VHfSe$_2$S$_2$ (space group P3m1) by rev-vdW-DF2 (remark: another spin order may be lower) => magnetic moment 1.04 μB per formula unit
Sr3FeCu2O6 (space group C2/m) by DFT-LDA (remark: another spin order may be lower) => magnetic moment 3.33 μB per formula unit
La2ZnO4 (space group Pnma) by r²SCANh => magnetic moment 0.00 μB per formula unit
Fe$_4$I$_2$Cl$_{13}$ (space group P$\bar{1}$) by r²SCAN+rVV10 => magnetic moment 0.00 μB per formula unit
LiTbO$_2$ (space group Pnma) by HSE06 hybrid DFT (remark: 4f moments left out) => magnetic moment 0.00 μB per formula unit
CuAtO$_3$(OH) (space group Pnma) by r²SCAN+U => magnetic moment 0.00 μB per formula unit
AlMoO$_3$ (space group R32) by r²SCAN+U => magnetic moment 3.0 μB per formula unit
LaAu (space group Pm$\bar{3}$m) by r2SCAN meta-GGA => magnetic moment 0.00 μB per formula unit